First-principles data

orthorhombic ZnGeP2 (zinc germanium diphosphide) (space group #39) by hybrid DFT (HSE06) -> volume of the unit cell (32 atoms) 644.9 Å³
orthorhombic TaPt (space group #51) by EAM (force field) -> volume of the unit cell (Z = 2) 66.78 Å³
orthorhombic BaPdIn2 (space group #63) by DFT (r2SCAN) -> volume of the unit cell (16 atoms) 452.7 Å³
trigonal PbAl2S3 (space group #164) by DFT (r2SCAN) -> volume of the unit cell 816.1 Å³, number of atoms in the cell 36
GeBiSbS4 (space group I-4m2) by DFT-PBEsol -> volume of the unit cell 327.1 Å³, number of formula units Z 2, volume per atom 23.36 Å³
rock-salt sodium bromide by DFT (LDA) -> volume of the unit cell 193.0 Å³, number of atoms in the cell 8
body-centered cubic elemental sodium by revTPSS -> volume of the unit cell (2 atoms) 74.76 Å³
α-tungsten diphosphide by DFT-PBEsol -> volume of the unit cell 173.3 Å³, number of formula units Z 4, volume per atom 14.44 Å³
orthorhombic Ca2FeCuO4 (space group #65) by DFT (r2SCAN) -> volume of the unit cell 191.8 Å³, number of formula units Z 2
Li3Pd4Ga2 (space group P-3m1) by DFT (r2SCAN) -> volume of the unit cell 123.1 Å³, number of formula units Z 1, volume per atom 13.68 Å³
Cu2ZrO5 (space group P21/m) by DFT (r2SCAN) -> volume of the unit cell 188.3 Å³, number of formula units Z 2
hexagonal W3CoNiAl3 (space group #190) by DFT-PBEsol -> volume of the unit cell 228.0 Å³, number of formula units Z 2